Calculations on epsilon-tantalum mononitride (P$\bar{6}$2m) with PBEsol+DMFT at 600 K yield a magnetic-ion contribution to the states at the poorer edge of the DMFT gap (0 if there is no gap or a wide band sets it) of 0.00 %. With PBEsol+DMFT at 600 K with a fixed double counting, we obtain for AlMnB (Cmcm) (double counting: fixed, bands: pbesol, kelvin: 600) a magnetic-ion contribution to the states at the poorer edge of the DMFT gap (0 if there is no gap or a wide band sets it) of 0.00 % and a site-averaged persistent magnetic moment μ_Mn in DMFT of 1.10 Bohr magnetons. Calculations on VFeCo4Ga2 (P4/mmm) (double counting: fixed, bands: r2scan, kelvin: 600) with r²SCAN+DMFT at 600 K with a fixed double counting yield a magnetic-ion contribution to the states at the poorer edge of the DMFT gap (0 if there is no gap or a wide band sets it) of 0.00 %. Calculations on HfNi$_{2}$O$_{4}$ (Fd$\bar{3}$m) with PBEsol+DMFT at 600 K yield a magnetic-ion contribution to the states at the poorer edge of the DMFT gap (0 if there is no gap or a wide band sets it) of 0.00 %. With PBEsol+DMFT at 600 K with a fixed double counting, we obtain for Mn$_{3}$Ta$_{3}$C (I4$_{1}$md) (double counting: fixed, bands: pbesol, kelvin: 600) a magnetic-ion contribution to the states at the poorer edge of the DMFT gap (0 if there is no gap or a wide band sets it) of 0.00 %. With r²SCAN+DMFT at 600 K with a fixed double counting, we obtain for perovskite thulium nickelate (Pnma) (double counting: fixed, bands: r2scan, kelvin: 600) (remark: 4f levels left out) a magnetic-ion contribution to the states at the poorer edge of the DMFT gap (0 if there is no gap or a wide band sets it) of 13 %. With r²SCAN+DMFT at 600 K, we obtain for cubic perovskite BaRuO3 (Pm-3m) (double counting: following, kelvin: 600) a magnetic-ion contribution to the states at the poorer edge of the DMFT gap (0 if there is no gap or a wide band sets it) of 0.00 %. Calculations on Ru$_{2}$Ca$_{7}$O$_{12}$ (R32) (double counting: following, bands: pbesol, kelvin: 600) with PBEsol+DMFT at 600 K yield a magnetic-ion contribution to the states at the poorer edge of the DMFT gap (0 if there is no gap or a wide band sets it) of 49 %. Calculations on Mo$_{5}$V$_{2}$NbLi$_{4}$N$_{12}$ (P321) (double counting: following, bands: r2scan, kelvin: 600) with r²SCAN+DMFT at 600 K yield a magnetic-ion contribution to the states at the poorer edge of the DMFT gap (0 if there is no gap or a wide band sets it) of 0.00 %. Calculations on Zr2Fe3Al (P63/mmc) with r²SCAN+DMFT at 600 K with a fixed double counting yield a magnetic-ion contribution to the states at the poorer edge of the DMFT gap (0 if there is no gap or a wide band sets it) of 0.00 % and a site-averaged persistent magnetic moment μ_Fe in DMFT of 0.99 Bohr magnetons.